DFT results

- Ta₅N₃ (Cm): r²SCAN net moment 0.00 μB per atom
- indium monosulfide (R3m): r²SCAN and r²SCAN+rVV10 (remark: signs depend on the cell's orientation) electrons' part of the Pockels coefficient (r22) -2.53 pm/V, electrons' part of the Pockels coefficient (r33) -0.62 pm/V, electrons' part of the Pockels coefficient (r51) 0.10 pm/V, electrons' part of the Pockels coefficient (r13) 0.09 pm/V
- Mg₂AlO₂(BO₃) (Pbam), for T = 600 K: r²SCAN frequency below which heat is carried in 100 nm grains (50%) 174 cm-1, frequency below which heat is carried in 100 nm grains (90%) 394 cm-1
- SrB₅O₇F₃ (Cmc2₁): r²SCAN largest harvesting figure 1.0 GPa
- Pd₂ZrTe₃ (P2₁/m): r²SCAN+rVV10 mean interband ε2 from 800 to 2500 nm 17
- Nb₄W₂Mo₃ (P3̄m1): r²SCAN shear modulus 92.8 GPa, Young's modulus 246 GPa, Poisson ratio 0.33, density 11.4 g/cm³, hydrostatic bulk modulus 238 GPa, universal anisotropy index 0.45
- SrRh₂H₇ (Cmmm): r²SCAN bulk modulus 101 GPa
- Ti₅Pb₃ (Cmmm): PBEsol volume 19.0 Å³ per atom
- ZnSn₀.₅Ge₀.₅As₂ (I4̄2d), statistically disordered mixed crystal: HSE06 gaps to the conduction edge at other points (zone-boundary point k = (0.5, 0.5, 0)) 1.28 eV
- HgAsO₃ (P3̄1m): r²SCAN+rVV10 density 6.91 g/cm³, energy above competing phases -8 meV/atom, cohesive energy 3.56 eV/atom
- Y₃WO₇ (C222₁): r²SCAN+U shifted to the HSE06 gap refractive index at 589 nm (along a) 2.21, refractive index at 589 nm (along b) 2.28, refractive index at 589 nm (along c) 2.25
- CsAcO₂ (R3̄m): HSE06 calculated band gap 3.76 eV
- GaTeI (Pmn2₁): r²SCAN+rVV10 energy of formation -0.49 eV per atom
- P3121 AlAsO4(0001) on Cmc21 Si2N2O(010): r²SCAN+rVV10 with HSE06 band edges valence offset (film less substrate) -1.90 eV, conduction offset (film less substrate) -2.32 eV
- SrPd₉Al₂ (I4₁/amd): r²SCAN states at the Fermi level per eV per atom of its element (Sr 4d) 0.21, states at the Fermi level per eV per atom of its element (Pd 4d) 0.32, states at the Fermi level per eV per atom of its element (Al 3p) 0.18
- Na₂LiPdF₆ (P2₁/c): r²SCAN hole mass (along b) 5.3 m_e, hole mass (along a) 8.4 m_e
- Ni₂CuIn₃ (P3̄m1): LDA density of states within about 0.2 eV of the Fermi level 0.304 states/eV per atom
- Cu₂UO₂(PO₄)₂ (C2/m): r²SCAN electron density of states mass 12 m_e, effective density of conduction states at 300 K 1.1e+21 per cm³, distance to the next conduction band of its spin 0.00 eV, hole mass 7.4 m_e, hole density of states mass 8.7 m_e, effective density of valence states at 300 K 6.5e+20 per cm³
- Ga₅P₃Se₃ (Pmm2), antisite phosphorus on the gallium sublattice (P_Ga), at (0, 0, 0) on Wyckoff site 1a, growth optimized to form this defect: r²SCAN with HSE06 band edges (remark: further charges may be stable) formation energy with Fermi level at valence band top (charge 0) 2.08 eV, formation energy with Fermi level at valence band top (charge -1) 3.23 eV, formation energy with Fermi level at valence band top (charge -2) 4.81 eV
- BaCuP (P6₃/mmc), p-type carriers: HSE06 with spin–orbit coupling Seebeck coefficient at 900 K (doping 1e+18 per cm³) 13 μV/K, Seebeck coefficient at 900 K (doping 1e+19 per cm³) 24 μV/K, Seebeck coefficient at 900 K (doping 1e+20 per cm³) 96 μV/K, Seebeck coefficient at 900 K (doping 1e+21 per cm³) 69 μV/K
- SrCo(PO₄)₂ (P1̄): r²SCAN+U mean spins with what they induce (Co) 3 μB
- Cs₂CuPS₄ (Fddd): r²SCAN+rVV10 shifted to the HSE06 gap refractive index at long wavelengths 2.00, electronic permittivity 4.02, refractive index at 589 nm 2.07, birefringence at long wavelengths 0.153, birefringence at 589 nm 0.179, Abbe number 20
- ordered MgIn₁.₇₅Ga₀.₂₅ (P1̄): r²SCAN mean Bader basin volume (Mg) 8.5 Å³, mean Bader basin volume (In) 31.2 Å³, mean Bader basin volume (Ga) 25.7 Å³
- KSr₂IO₆ (P2₁/c): r²SCAN field gradient Vzz (K) -1.98 ×10²¹ V/m², field gradient's asymmetry (K) 0.39, quadrupole coupling size (K) 2.89 MHz, highest NQR line (K) 1.48 MHz, field gradient Vzz (Sr) -5.75 ×10²¹ V/m², field gradient's asymmetry (Sr) 0.96